[r2SCAN meta-GGA] LiYSc2Te4(100) (I4/mmm) (remark: on (100), N next to Sc, H to Sc and Te): barrier to splitting adsorbed NH3 in r2SCAN = 2.09 eV, barrier to splitting gaseous NH3 in r2SCAN = 1.01 eV, transition-state energy for splitting NH3 in r2SCAN = 1.011 eV